Simulation summary

According to rev-vdW-DF2, CoAsS3 [No. 12] has a cell volume V of 364.4 Å³ and a number of formula units Z of 4.

According to r2SCAN, Ca2Pd3ZnGe4 [No. 115] has a unit cell volume (Z = 1) of 187.9 Å³.

According to r2SCAN, Nb3SbC [No. 63] has a unit cell volume (Z = 4) of 328.1 Å³ and a volume per atom of 16.40 Å³.

According to r2SCAN, V3Cr3Ge2 [No. 155] has a volume of the conventional unit cell (hexagonal axes) of 297.9 Å³ and a number of formula units Z of 3.

According to HISS+SOC, Cs4TeSe [No. 123] has a cell volume V (6 atoms) of 325.6 Å³.

At the SevenNet-0 (machine-learned potential) level, CaPdO3 [No. 194] shows a unit cell volume of 128.3 Å³ and a number of atoms in the cell of 10.

At the PBEsol level, antifluorite Mg2C shows a conventional cell volume (12 atoms) of 159.4 Å³.

According to r2SCAN, InB3P2Sb2 [No. 5] has a volume of the unit cell (16 atoms) of 284.0 Å³ and a volume per atom of 17.75 Å³.